Simulation summary

formula; space group; functional; remark; magnetic moment [μB per atom]
InScSe3; No. 36; HSE06+D3; -; 0.00
Li6O4; No. 164; DFT-r2SCAN; -; 0.00
NbTaTiHf; No. 99; DFT-r2SCAN; -; 0.00
NiZrP2; No. 129; DFT-r2SCAN; -; 0.00
Sc3TiN4; R-3m; DFT-r2SCAN; -; 0.00
TcAg2Cl4F2; No. 12; r2SCAN+rVV10; -; 0.00
Co3CuRu3; No. 160; DFT-r2SCAN; -; 1.09
Al2CuSiBS7; No. 144; DFT-r2SCAN; -; 0.00
vanadium ditelluride; No. 186; DFT (LDA); -; 0.33
Sm2SbO2; No. 139; MS1; -; 2.04
Ru2SO6; No. 2; r2SCAN+rVV10; the magnetic order is undecided; 0.00
Bi2Fe4O9; Pbam; r2SCAN+U; -; 0.00
beta-HfB2O5; -; PBE0; -; 0.00
Ga3Te2; No. 194; r2SCAN+rVV10; -; 0.00
TmAg2In; Fm-3m; DFT-HSE06; -; 0.42
Mn2HfBa3O9; No. 164; DFT-HSE06; -; 0.00